First-principles data

SnIn2ZnP4 [I-42m, #121] was studied in phonons at Γ and the response to a field (r²SCAN), where its static permittivity entered in the AMSET transport calculation equals 12.8 and its effective polar-mode energy E_po equals 41 meV.
PtGeTe [P213] was studied in phonons at Γ and the response to a field (r²SCAN), where its static permittivity entered in the AMSET transport calculation equals 32.8 and its effective polar-mode energy E_po equals 24 meV.
Within phonons at Γ and the response to a field (r²SCAN+rVV10), inverse spinel dizinc stannate [Imma, #74] is found to have a static permittivity entered in the AMSET transport calculation of 10.6 and an effective polar-mode energy E_po of 67 meV.